Simulation summary

r²SCAN run on ordered Mg1.5Zn4.5Au (Immm, orthorhombic) finished: interband ε2 (3 eV) = 11, interband ε2 (5 eV) = 2.6
r²SCAN run on La5Sc4Ge4 (I4/m, tetragonal) finished: electrons outside the atoms per formula unit = 0.50
mTASK run on NaBeSb (P-6m2, hexagonal) finished: hole mass (harmonic mean over directions) = 0.283 m_e
r²SCAN+rVV10 run on KCdGeBr5 (C2/c) finished: electron mass (at 2° from the normal to the ab plane) = 0.44 m_e, electron mass (along b) = 0.77 m_e, electron mass (at 2° from a) = 0.93 m_e
r²SCAN run on InGaZnO4 (IGZO) (R3m, rhombohedral) finished: lattice constant a = 3.319 Å, lattice constant c = 25.81 Å, density = 6.351 g/cm³, mean distance to the nearest neighbour = 1.986 Å, shortest distance from O to its first shell of neighbours = 1.916 Å, longest distance from O to its first shell of neighbours = 2.197 Å [observed: InGaZnO4 (amorphous): density 5.9 g/cm³ (film, X-ray reflectivity)]
r²SCAN run on Zn2In2Sn (P4/mbm, tetragonal) finished: field gradient Vzz (Zn) = -2.19 ×10²¹ V/m², field gradient's asymmetry (Zn) = 0.24, quadrupole coupling size (Zn) = 6.47 MHz, highest NQR line (Zn) = 1.92 MHz, field gradient Vzz (In) = 5.98 ×10²¹ V/m², field gradient's asymmetry (In) = 0.49
r²SCAN+rVV10 run on R-3c Al2O3(0001) on F-43m InAs(111)A finished: work of separation = 0.858 J/m², shortest distance across = 2.36 Å, interface dipole = -0.532 eV
PET-OMat-S (machine-learned potential) run on CuFeSb (P4/nmm, tetragonal) finished: elastic constant C44 = 47.37 GPa, Poisson's ratio (Hill average) = 0.298, longitudinal speed of sound in a polycrystal = 4.233 km/s, transverse speed of sound in a polycrystal = 2.271 km/s, elastic Debye temperature = 299.8 K
r²SCAN+rVV10 run on RaYbAgSe3 (Cmcm, orthorhombic) finished: volume = 27 Å³/atom
r²SCAN+rVV10 with HSE06 band edges run on Zn(NH3)CO3 (Pna2_1, orthorhombic), O self-interstitial (O(i)), Δμ from equilibrium with the host's decomposition products finished: formation energy with Fermi level at valence band top (charge 0) = 3.77 eV, formation energy with Fermi level at valence band top (charge -1) = 6.86 eV, formation energy with Fermi level at valence band top (charge -2) = 9.95 eV
r²SCAN+U run on AcCoF6 (C2/m, monoclinic) finished: mean spins with what they induce (Co) = 4 μB
r²SCAN run on MoRu3 (P-6m2, hexagonal), neutral Ru vacancy (V(Ru)), Ru-rich growth, Wyckoff site 1b at x = 0, y = 0, z = 0.5 finished: formation energy = 2.7 eV